First-principles data

[DFT-PBEsol] TaNb3Ru4 (space group Imm2): energy of formation = -0.2 eV/atom
[DFT-r2SCAN] MnCu5 (space group Cmmm): energy of formation = 0.0 eV/atom
[r2SCAN+rVV10] Cs2TcI4Br2 (space group C2/m): energy of formation = -1.1 eV/atom
[DFT-r2SCAN] Pd4Ge3As9 (space group R3): energy of formation = -0.2 eV/atom
[r2SCAN+rVV10] K2CaNpTe4 (space group P2/m): energy of formation = -1.4 eV/atom
[MACE-MPA-0 (machine-learned potential)] NiPt3 (space group Pmmm): energy of formation = 0.0 eV/atom
[r2SCAN+rVV10] ZrTeSeS (space group P21/m): energy of formation = -1.2 eV/atom
[DFT-PBEsol] Ba2SrMn2O8 (space group R-3m): energy of formation = -2.4 eV/atom
[AM05] PtAg (space group Pmmn): energy of formation = 0.0 eV/atom
[DFT-r2SCAN] In4C2SSe (space group I-4): energy of formation = 0.0 eV/atom
[r2SCAN+rVV10] FrAuCl3 (space group I4/mmm): energy of formation = -1.3 eV/atom
[DFT-PBEsol] SrHgSn (space group P63mc): energy of formation = -0.6 eV/atom